Calculated properties

compound  space group  method  product of resistivity and electron mean free path along the least favourable axis [×10⁻¹⁶ Ω m²]
NbWCo  Fddd  r2SCAN  22.0
YAu2Te3  C2/m  r2SCAN+rVV10  80.8